Compound	Space group	Case	Method	Remark	Result
Co1 La1 O5 Sr2	P2<sub>1</sub>/m	-	r2SCAN+U	-	largest atomic moment 2.88 μB; magnetisation 0.00 T
H1 N1 Pa2 Te2	Ibam	-	r²SCAN	-	net magnetic moment 0.3 μB/atom
Mo2 Pd1 Se3 Te3	R3	-	rVV10	doubtful	density of states within about 0.2 eV of the Fermi level 0.729 states/eV per atom; spin polarisation near the Fermi level 0.52 %; largest spin moment on one atom 1.286 μB
Al2 Ga3 P3 S3	Pmm2	Va<sub>P</sub>, multiplicity 1, Wyckoff letter c, fractional position 0.5, 0, 0.74	r2SCAN with HSE06 band edges	further charges may be stable	transition level above valence band (-1/-3) 2.28 eV; transition level below conduction band (-1/-3) 0.39 eV
Cs3Y2BiSe6	C2/m	-	r2SCAN+rVV10	-	mean Bader basin volume (Cs) 37.0 Å³; mean Bader basin volume (Y) 15.6 Å³; mean Bader basin volume (Bi) 24.0 Å³; mean Bader basin volume (Se) 37.3 Å³
At1 Hg1	Fm-3m	-	PBEsol+SOC	doubtful: the cell is unstable against strain in DFT	elastic constant C11 24.41 GPa; elastic constant C12 30.61 GPa; elastic constant C44 2.21 GPa
Ca1 Ga4 Sr2	Immm	-	r²SCAN	-	wavelength (dip in reflectance) 460 nm; reflectance (dip in reflectance) 41 %
diamond cubic Si	-	Bi<sub>Si</sub>–O<sub>i</sub>	HSE	-	binding energy (positive if they attract) (Fermi level at the valence band's top) -0.05 eV; binding energy (positive if they attract) (Fermi level at mid-gap) -0.05 eV; binding energy (positive if they attract) (Fermi level at the conduction band's bottom) -0.09 eV; binding energy (positive if they attract) (between neutral defects) -0.09 eV